La8Ir4Pt (C2/m) was studied in r2SCAN, where its mean atomic volume equals 31 Å^3/atom. Rb3Lu(BO3)2 (P-3m1) was studied in r2SCAN, where its energy above hull (E_hull) equals 0.0 meV atom⁻¹, its cohesion energy equals 5.64 eV atom⁻¹ and its density ρ equals 4.85 g/cm3. Within HSE06, Ag8CuF6 (P-1) is found to have a calculated electronic band gap of 0.0 eV. Within r²SCAN+rVV10, RbCeMgTe3 (#63) is found to have a principal component of the electric field gradient at the rubidium site of 0.32 ×10²¹ V/m², an asymmetry parameter of the electric field gradient at Rb of 0.85, a magnitude of the Rb quadrupole coupling constant of 1.03 MHz, a Rb NQR frequency ν_NQR (highest line) of 0.573 MHz, a principal component of the electric field gradient at the magnesium site of -0.96 ×10²¹ V/m² and an asymmetry parameter of the electric field gradient at Mg of 0.07. Within Meep, on r²SCAN, Y4AsS2 (Cmcm) is found to have a WGP ER (λ = 365 nm) of 15.2 dB and a wire-grid polarizer transmittance at 365 nm of 66 %. Within PBEsol, Y2Pt3PdZn2 (#156) is found to have a formation energy from the elements of -0.9 eV atom⁻¹. A (31-1) slab of ordered BeSnAs0.5P1.5 (#5) was studied in r2SCAN, where its γ_surf equals 1.0 J/m2. Within r2SCAN, ScRuGe (#189) is found to have a resistivity ρ at 300 K of 77 micro-ohm cm.